Computed values

With DFT-r2SCAN, we obtain for HoNi4Au in F-43m an absorption of a small sphere in water (400 to 700 nm) of 20 μm²/μm³ and an absorption of a small sphere in water (700 to 1350 nm) of 3.6 μm²/μm³. Calculations on MgAg2Au2 in C2/m with DFT-r2SCAN yield an absorption of a small sphere in water (400 to 700 nm) of 31 μm²/μm³ and an absorption of a small sphere in water (700 to 1350 nm) of 1.7 μm²/μm³.